Calculated properties

Calculations on Cs2SrMg2S4 (C2/m, #12) with r2SCAN meta-GGA yield a lowest ω_opt(Γ) (< 0 if imaginary) of 38.97 cm-1, an average high-frequency dielectric constant of 3.627 and an orientationally averaged refractive index in the long-wavelength limit of 1.905.

Calculations on Ta2Mn (I4/mmm, #139) with RPA@r2SCAN yield a formation energy of -0.17 eV/atom.

Calculations on 1T-silicon ditelluride (P-3m1, #164) (uniaxial strain ∥ [11-20]: +2%) with rVV10 yield a lowest ω_opt(Γ) (< 0 if imaginary) of 75.98 cm-1.

With HSE06 hybrid DFT, we obtain for InTaS2 (P-6m2) a calculated energy band gap of 0.00 eV.